Computed values

Task: estimate the r2SCAN+rVV10 result for CaIn2Te4 [I-4].
Answer: density-of-states mass of conduction electrons 0.49 m0, 300 K effective density of conduction-band states NC 8.6e+18 per cm³, spacing of the two lowest CBs 0.47 eV, effective hole mass 1.7 m0, mdh* 4.3 m0 and effective DOS Nv (T = 300 K) 2.3e+20 per cm³

Q: What does r2SCAN give for Hf₅ZrN₅ [C2/m]?
A: The stiffness coefficient c46 is 2.1 GPa.

Q: What does HSE06 give for the O-C pair (O_S–C_S) in 2H-tungsten disulphide [P6₃/mmc] (remark: C_S–O_S(0) has its parts in two layers)?
A: The total spin moment for q = 0 is 0 μ_B.

Q: What does HSE06 give for θ-aluminum oxide (+3.6% strain along [100], no Poisson relaxation)?
A: The computed min. direct gap is 6.517 eV and the tension-positive uniaxial stress is 9.961 GPa.
Experimentally, unstrained Al2O3 (α (sapphire), R-3c) has a band gap of 8.8 eV.

Q: What does r2SCAN give for YNiCuAl [R3m]?
A: The width of the energy range where the principal components of Re ε differ in sign is 0.00 eV and the average interband ε₂ between 800 and 2500 nm is 27.

Q: What does HSE06 give for a (100)-oriented perovskite YGaO₃ surface [Pnma] (terminated by 2 O over Y, from the bulk band edges)?
A: The surface EA is 1.92 eV.

Task: estimate the r2SCAN+rVV10 result for calcium hydride bromide (CaHBr) [P4/nmm].
Answer: effective mass of electrons in the (001) plane 0.55 m0 and me* along c 2.7 m0

Task: estimate the r2SCAN with HSE06 band edges result for LaS deposited on 4H-SiC(0001) (remark: this method failed its lab check).
Answer: electron Schottky barrier 0.85 eV and hole Schottky barrier 2.28 eV

Task: estimate the r2SCAN result for Sc₂Co₅Zn₅ [Pmmm].
Answer: mean Sc Bader volume 11.8 Å3, mean Co Bader volume 14.9 Å3 and mean Zn Bader volume 14.4 Å3

Q: What does r2SCAN+rVV10 give for beta-NaFeO2-type zinc germanium nitride?
A: The E_f is -0.40 eV atom⁻¹.

Task: estimate the r2SCAN, against HSE06's band edges result for V on Pd's site in Sm2MgPdO6 [P21/c] (remark: 4f levels left out).
Answer: donor depth below Ec 1.08 eV and deepest defect energy level (above the VBM or below the CBM, whichever is closer) 1.08 eV

Task: estimate the r2SCAN+rVV10 result for C₈H₁₂O₂S [P2₁].
Answer: Vzz at the S nucleus -1.88 ×10²¹ V/m², η of the EFG at S 0.10, absolute value of the nuclear quadrupole coupling constant of sulfur 3.15 MHz and highest nuclear quadrupole resonance frequency of sulfur 1.58 MHz

Q: What does r2SCAN give for the (110) surface of AgMg2GaTe4 [I-42m]?
A: The surface energy γ is 0.33 J/m².

Q: What does r2SCAN give for calcium metagermanate perovskite [Pnma] ((100) in-plane biaxial strain of -2.25%)?
A: The longest Ca–neighbour distance in the first coordination sphere is 2.545 Å and the ε⊥ (normal to the (100) plane) is 1.682 %.

Q: What does r2SCAN give for HfNiCuIn [F4̄3m]?
A: The plasma frequency ωp is 3.92 eV, the r.m.s. Fermi speed is 4.98 ×10⁵ m/s and the bulk resistivity × electron mean free path is 16.3 ×10⁻¹⁶ Ω m².

Task: estimate the r2SCAN result for Co₂NiPd [P4/nmm].
Answer: plasma frequency ωp 6.35 eV, r.m.s. Fermi speed 4.85 ×10⁵ m/s, bulk resistivity × electron mean free path 7.75 ×10⁻¹⁶ Ω m², minimum plasma frequency 5.59 eV, largest principal plasma frequency 6.70 eV and product of resistivity and electron mean free path along the most favourable axis 6.27 ×10⁻¹⁶ Ω m²